Computed values

r²SCAN gives calcium indium sulfide (CaIn2S4) (Cccm) a magnitude of the In quadrupole coupling constant of 204 MHz and a maximum indium nuclear quadrupole resonance (NQR) frequency of 32.8 MHz.
r²SCAN predicts that ZnSr2Ge3 (P63/mmc) has a magnitude of the Zn quadrupole coupling constant of 33.9 MHz and a maximum zinc nuclear quadrupole resonance (NQR) frequency of 10.2 MHz.